Simulation summary

crystal  space group  functional  result
monoclinic BaSr₇Cu₃Co₅O₂₄  Cm  r2SCAN+U  first-neighbor distance r(Co–O) 1.79 Å; first-neighbor distance r(Cu–O) 1.90 Å; first-neighbor distance r(Sr–O) 2.63 Å; first-neighbor distance r(Ba–O) 2.75 Å
monoclinic La₃RuI₃  P2₁/m  r2SCAN+rVV10  first-neighbor distance r(La–Ru) 2.47 Å; first-neighbor distance r(La–I) 3.25 Å
monoclinic C₁₂H₁₆K₂N₁₂O₁₆Zn  C2/m  r2SCAN+rVV10  first-neighbor distance r(O–H) 0.98 Å; first-neighbor distance r(N–H) 1.03 Å; first-neighbor distance r(C–O) 1.22 Å; first-neighbor distance r(C–N) 1.35 Å; first-neighbor distance r(Zn–O) 2.13 Å; first-neighbor distance r(K–O) 2.77 Å
Ba5Ag3  P4/ncc  r2SCAN  dNN(Ag–Ag) 2.92 Å; first-neighbor distance r(Ba–Ag) 3.44 Å
LaNi2Ga9  P6/mmm  r2SCAN  first-neighbor distance r(Ni–Ga) 2.28 Å; first-neighbor distance r(La–Ga) 3.42 Å
Ba2CaCuSb2F14  C2/c  r2SCAN+U  first-neighbor distance r(Cu–F) 1.87 Å; first-neighbor distance r(Sb–F) 2.02 Å; first-neighbor distance r(Ca–F) 2.27 Å; first-neighbor distance r(Ba–F) 2.61 Å
rhombohedral Pr₂Rh₃Ge  R3̄m  r2SCAN  first-neighbor distance r(Rh–Ge) 2.60 Å; first-neighbor distance r(Pr–Rh) 2.96 Å
LaPdAl  P-62m  r2SCAN  first-neighbor distance r(Pd–Al) 2.69 Å; first-neighbor distance r(La–Pd) 3.06 Å
tetragonal Tl₄Ca₃Cl₁₀  I4/mmm  r2SCAN+rVV10  first-neighbor distance r(Ca–Cl) 2.64 Å; first-neighbor distance r(Tl–Cl) 2.99 Å
hexagonal DyNi₂Ga₃  P6/mmm  r2SCAN  first-neighbor distance r(Ni–Ga) 2.46 Å; first-neighbor distance r(Dy–Ni) 2.82 Å
orthorhombic ordered MnAs₀.₅P₀.₅  Pmma  r2SCAN  first-neighbor distance r(Mn–As) 2.53 Å; first-neighbor distance r(Mn–P) 2.53 Å
orthorhombic RhPTe  Pbca  r2SCAN  first-neighbor distance r(Rh–P) 2.35 Å; first-neighbor distance r(P–Te) 2.53 Å